LiCrSe2 (P-3m1) by r2SCAN → maximum on-site magnetic moment 2.94 μ_B, magnetic polarization J 0.47 T, lowest energy among non-FM spin configurations, referenced to FM 0.0 meV per magnetic atom
copper(II) gallate (Cmmm) by r2SCAN → ρ 6.46 g/cc, energy relative to competing phases 371 meV atom⁻¹, energy of cohesion 4.29 eV atom⁻¹, total DOS at the Fermi energy 0.09 per eV per atom [measured: CuGa2O4 (spinel, Fd-3m): density = 6.17 g/cm³ (X-ray density)]
B11 ZrAg (P4/nmm) by SevenNet-0 (machine-learned potential) → enthalpy of formation -0.11 eV atom⁻¹
Mg2In2SeS4 (P-3m1) by r²SCAN+rVV10 → r2SCAN BTE mean free path Λ50 at 50% thermal conductivity accumulation at 300 K 41.4 nm, mean κ_lat at 300 K with no phonon–isotope scattering (r2SCAN phonon BTE) 6.59 W/(m·K), relative weight of four-phonon processes in the scattering of heat-conducting phonons at 300 K (r2SCAN Boltzmann transport) 10 %, highest directional κL at 300 K (r2SCAN+vdW) 9.0 W/(m·K)